First-principles data

compound & symmetry & system & functional & remark & result & lab value \\
\hline
Ti2O3 & Pbca & - & r2SCAN+U & - & mass per unit volume 4.50 g/cm3 & Ti2O3 (corundum, R-3c): density = 4.49 g/cm³ \\
ZnCoLa3 & No. 12 & - & r²SCAN & - & unscreened Drude plasma energy 2.24 eV; smallest principal value of unscreened ħω_p 1.93 eV; lowest plasmon energy ħω_pl 11.64 eV; quasi-static Q_LSPR (−ε1/ε2) at 633 nm 0.13; solar absorptance at zero transmittance 37 %; T_lum (film thickness 10 nm) 20 % & - \\
Al2BiS4 & No. 126 & electrons in the conduction band & HSE06+SOC & - & thermoelectric power at 300 K and a carrier density of 1e+18 cm⁻³ -633 μV K⁻¹; thermoelectric power at 300 K and a carrier density of 1e+19 cm⁻³ -434 μV K⁻¹; thermoelectric power at 300 K and a carrier density of 1e+20 cm⁻³ -235 μV K⁻¹; thermoelectric power at 300 K and a carrier density of 1e+21 cm⁻³ -45 μV K⁻¹ & - \\
La3IrIn2 & Cmmm & - & r²SCAN & - & hyperbolic bandwidth 0.00 eV; avg. Im ε_inter for λ from 800 to 2500 nm 32 & - \\
zinc-blende Si0.5Ge0.5 & - & O_i–V_Si complex, alloy with ordered site occupancy & r²SCAN & v_Si–O_i(-2) can rearrange into a lower defect & pairing energy (V_Si^{2-} + O_i^{0} -> (V_Si-O_i)^{2-}, energy cost of separating the pair) 0.97 eV & - \\
Ca2Pd2Al & C2/c & - & r²SCAN & - & DOS at EF 0.29 per eV per atom & - \\
(NO)(SO2)(BF4) & P-1 & - & rev-vdW-DF2 & - & mass per unit volume 1.94 g/cm3; decomposition energy (negative if stable) 93 meV/atom & - \\
HgEu & No. 166 & - & PBEsol+SOC & - & DOS near EF (about ±0.4 eV) 3.011 states/eV per atom; largest on-site spin moment 6.594 Bohr magnetons; maximum absolute m_orb over all atomic sites 0.340 Bohr magnetons; relative energy E_rel vs. the CsCl-type polymorph 216.4 meV/atom & - \\